Ca₂PdAuN in P4/mmm was studied in r²SCAN, where its fractional change in magnetic moment per fractional change in volume equals 1.75 and its K equals 77.1 GPa.
Within r²SCAN, Ba₅Mg₂Zn in Pbam is found to have a fractional change in magnetic moment per fractional change in volume of 1.13 and a K of 13.6 GPa.
Within r2SCAN+rVV10, La₈SnBi₅ in I4̄ is found to have a fractional change in magnetic moment per fractional change in volume of 2.17 and a K of 52.0 GPa.
AlCr2S4 in Fd-3m was studied in r²SCAN, where its fractional change in magnetic moment per fractional change in volume equals 0.57 and its K equals 90.1 GPa.